PrZn3WN5 (space group P21/c) by r2SCAN meta-GGA => volume 13.7 Å³/atom